Calculations on YCr4Fe8 [I4/mmm, No. 139] with PBE yield a conventional cell volume of 323.4 Å³ and a number of formula units Z of 2. With vdW-DF3-opt1, we obtain for ZrIr2Zn [P4/mmm, No. 123] a volume of the conventional unit cell of 61.42 Å³ and a number of formula units Z of 1.